First-principles data

## SrCaS2 in R-3m
MACE-MPA-0 (machine-learned potential) results
cell volume (hexagonal axes, 12 atoms): 306.8 Å³
volume per atom: 25.57 Å³

## BaCuNiP2 in I-4m2
MACE-MPA-0 (machine-learned potential) results
cell volume (Z = 2): 192.5 Å³